With r²SCAN, we obtain for tetragonal YOF in P4/nmm a max. phonon frequency of 624 1/cm, an ω_LO,max at Γ of 607 1/cm, a phonon band center of 298 1/cm, a Debye temperature θ_D from the average phonon frequency of 572 K, a largest gap in the vibrational density of states (VDOS) of 0 1/cm and a vibrational zero-point energy of 55.5 meV/atom.
Experimentally, Cu2S (α, orthorhombic) has a Debye temperature of 300 K. Calculations on tetragonal chalcocite (cuprous sulfide) with r²SCAN yield a max. phonon frequency of 326 1/cm, an ω_LO,max at Γ of 326 1/cm, a phonon band center of 169 1/cm, a Debye temperature θ_D from the average phonon frequency of 325 K, a largest gap in the vibrational density of states (VDOS) of 25 1/cm and a vibrational zero-point energy of 31.5 meV/atom.
Calculations on Zr3TaC4 in Cmmm with r²SCAN yield a max. phonon frequency of 708 1/cm, a phonon band center of 375 1/cm, a Debye temperature θ_D from the average phonon frequency of 719 K, a largest gap in the vibrational density of states (VDOS) of 109 1/cm, a vibrational zero-point energy of 69.7 meV/atom and a specific heat c_v at 298 K of 0.296 kJ/(kg K).
Calculations on C8H10Mn3N8O10 in P21/c with r2SCAN+rVV10 yield a max. phonon frequency of 3533 1/cm, an ω_LO,max at Γ of 3533 1/cm, a phonon band center of 906 1/cm, a Debye temperature θ_D from the average phonon frequency of 1737 K, a largest gap in the vibrational density of states (VDOS) of 1538 1/cm and a vibrational zero-point energy of 168.4 meV/atom.